* Pd7InSb2 in I4/mmm, no. 139: PET-MAD-S 1.6 (machine-learned potential) volume of the unit cell (Z = 2) 358.9 Å³
* TaMo5Ir6 in Pmm2, no. 25: PBEsol volume of the unit cell (Z = 1) 176.8 Å³
* ZnCdHfO4 in Amm2, no. 38: PBEsol conventional cell volume (14 atoms) 178.4 Å³
* rhombohedral perovskite potassium metaniobate: revPBE unit cell volume (hexagonal axes, Z = 3) 207.2 Å³
* indium(II) telluride in R3m, no. 160: SevenNet-0+D3(BJ) (machine-learned potential) unit cell volume (hexagonal axes) 424.6 Å³, number of formula units Z 6
* Au5CuSn6 in P-3m1, no. 164: PET-OMAD-S (machine-learned potential) volume of the unit cell (Z = 1) 261.0 Å³, volume per atom 21.75 Å³
* Sr2P7I in P213, no. 198: r2SCAN cell volume V (40 atoms) 1011 Å³
* K3CoCl5 in Pnma, no. 62: r2SCAN+U+rVV10 unit cell volume (Z = 4) 976.0 Å³
* Rb2PtC6N6 in P-31m, no. 162: r2SCAN cell volume V 351.7 Å³, number of formula units Z 1, volume per atom 23.44 Å³
* TiTaCo3Ag in R3m, no. 160: PBEsol unit cell volume (hexagonal axes) 240.5 Å³, number of atoms in the cell 18, volume per atom 13.36 Å³
* HfCo2B2 in I4/mmm, no. 139: PBEsol unit cell volume (Z = 2) 98.93 Å³
* Gd2NiGa12 in P4/nbm, no. 125: PBE+U unit cell volume 562.5 Å³, number of atoms in the cell 30
* Sr3GaO in Pm-3m: HSE06 conventional cell volume 135.3 Å³, number of formula units Z 1
* CsNaS in P-6m2, no. 187: PET-OMAD-S (machine-learned potential) unit cell volume 93.72 Å³, number of atoms in the cell 3
* Ti2MoGe2Si4 in C222: PET-OMat-S (machine-learned potential) cell volume V (Z = 2) 261.8 Å³, volume per atom 14.54 Å³
* HfZrTiN3 in P-3m1, no. 164: HSE06 unit-cell volume (Z = 2) 131.4 Å³
* W2Nb2GeSi7 in P4mm, no. 99: HSEsol unit cell volume 166.7 Å³, number of formula units Z 1, volume per atom 13.89 Å³
* MnRu in P4/mmm, no. 123: OFR2 unit cell volume 24.97 Å³, number of formula units Z 1
* BaAgZnAs2 in I-4m2, no. 119: MS-B86bl volume of the unit cell (10 atoms) 232.1 Å³
* antifluorite dilithium telluride: rSCAN volume of the unit cell (12 atoms) 278.5 Å³
* ZnMn3S4 in Pmn21, no. 31: r2SCAN volume of the unit cell 336.2 Å³, number of atoms in the cell 16
* GaAlP2 in R3m, no. 160: PET-OMAD-S (machine-learned potential) cell volume (hexagonal axes) 245.8 Å³, number of formula units Z 3
* foordite tin niobate: HSEsol unit-cell volume (36 atoms) 454.3 Å³
* NbW in R-3m: r2SCAN unit cell volume (hexagonal axes, Z = 3) 104.1 Å³
* HfMo5 in P4/mmm, no. 123: vdW-DF-cx cell volume V (Z = 1) 96.65 Å³
* Ni5SnSi4 in Cmc21, no. 36: r2SCAN volume of the unit cell 526.8 Å³, number of formula units Z 4
* AgBiSnSeS2 in P3m1: r2SCAN+rVV10 unit cell volume 141.8 Å³, number of formula units Z 1
* MgCNi3 in Pm-3m, no. 221: PBEsol unit-cell volume (5 atoms) 53.67 Å³
* Mg3HgS2SeTe in Cm, no. 8: HSE06 volume of the unit cell (16 atoms) 429.9 Å³
* iron monosulfide in F-43m, no. 216: PBE volume of the unit cell (8 atoms) 121.5 Å³, volume per atom 15.19 Å³
* SnGeS2 in Pmn21, no. 31: LDA conventional cell volume 168.8 Å³, number of formula units Z 2
* Nb5Cu in P4/mmm, no. 123: LDA unit cell volume (Z = 1) 97.05 Å³